Computed values

formula & space group & case & functional & remark & result \\
\hline
Ti2TeSe6 & C2/m & holes & r2SCAN + SOC & The undoped crystal's own electrons and holes change the coefficient by 10 μV/K or more up to 10¹⁹ per cm³ at 300 K, up to 10²⁰ at 600 K and up to 10²⁰ at 900 K, and the second set's often at heavier doping and lower temperature too. Those values hang on the gap, and on giving electrons and holes the same relaxation time. r2SCAN usually makes a gap too narrow. HSE06 gives these bands a gap of 0.38 eV & Seebeck coefficient (1e+18 cm⁻³ doping, 300 K) 22 μV/K; Seebeck coefficient (1e+19 cm⁻³ doping, 300 K) 104 μV/K; Seebeck coefficient (1e+20 cm⁻³ doping, 300 K) 84 μV/K; Seebeck coefficient (1e+21 cm⁻³ doping, 300 K) 33 μV/K \\
α-Al2O3 & R-3c & F on O's site next to Hf on Al's site & DFT-HSE06 & some electrons of F_O–Hf_Al(-4) may be the host's own; shallow levels aren't counted & lowest stable q -4 e \\
CoRu7 & P-6m2 & - & DFT-r2SCAN & - & cobalt electric field gradient (Vzz) -1.29 ×10²¹ V/m²; electric field gradient asymmetry η at the cobalt nucleus 0.20; Co quadrupolar coupling magnitude 13.1 MHz; Co NQR frequency ν_NQR (highest line) 2.80 MHz \\
GeAsSe & C2/m & electrons as charge carriers & r2SCAN + SOC & The undoped crystal's own electrons and holes change the coefficient by 10 μV/K or more up to 10¹⁸ per cm³ at 600 K and up to 10¹⁹ at 900 K, and the second set's often at heavier doping and lower temperature too. Those values hang on the gap, and on giving electrons and holes the same relaxation time. r2SCAN usually makes a gap too narrow. HSE06 gives these bands a gap of 1.06 eV & Seebeck coefficient (1e+18 cm⁻³ doping, 600 K) -585 μV/K; Seebeck coefficient (1e+19 cm⁻³ doping, 600 K) -445 μV/K; Seebeck coefficient (1e+20 cm⁻³ doping, 600 K) -251 μV/K; Seebeck coefficient (1e+21 cm⁻³ doping, 600 K) -83 μV/K \\
Co4YBaO7 & Cmc2_1 & - & r2SCAN+U & - & separation of the two highest valence bands in the VBM spin channel 0.00 eV \\
TlCs2Sb & Imm2 & - & DFT-HSE06 & - & calculated bandgap energy 0.4 eV \\
La5SrSe8 & I-4 & - & r2SCAN+rVV10 & - & DOS at EF 0.60 per eV per atom \\
CeLa3Rb4Se8 & R-3m & - & r2SCAN+rVV10 & - & μ_Ce 1.02 μ_B \\
LaRhAl6 & P4/mmm & - & DFT-r2SCAN & - & enthalpy of formation -0.6 eV per atom \\
Sn3Zn3Cu6Se4S8 & Cm & Cu vacancy, crystallographic site 4b, atomic coordinates (0.16, 0.25, 0.33) & r2SCAN with HSE06 band edges & - & (0/-1) defect level above the top of the valence band 0.05 eV; (0/-1) defect level below the bottom of the conduction band 0.88 eV \\
SnZrS3Se & C2/m & neutral S on the Sn site (next to 6 S), supercell size: 24 atoms & DFT-r2SCAN & - & average displacement of first-nearest-neighbor atoms away from the defect site -0.031 Å; max. displacement of host atoms 0.297 Å \\
larnite (Ca2SiO4) & - & (10-1) surface, outermost layer 2 O, subsurface O, from the bulk band edges & DFT-r2SCAN & - & E_vac − E_CBM 0.5 eV \\